Formula, Symmetry, Case, Functional, Remark, Result, experimental value
Mn2FeAl2B2, Cmmm, -, SevenNet-0 (machine-learned potential), doubtful: it relaxed to a cell whose proportions differ from the given one's by over 8%, E_f -0.50 eV atom⁻¹, -
Ti2GeC MAX phase, P63/mmc, -, r2SCAN+D4, -, incompressibility 170 GPa, "bulk modulus 211 GPa (298 K, compression)"
triclinic Cu2V3W(PO4)6, P1, -, r2SCAN+U, -, E_f -2.29 eV atom⁻¹, -
layered antiperovskite Li7O2Br3, I4/mmm, "neutral Li vacancy, lithium-rich environment", DFT-r2SCAN, -, formation energy 3.74 eV, -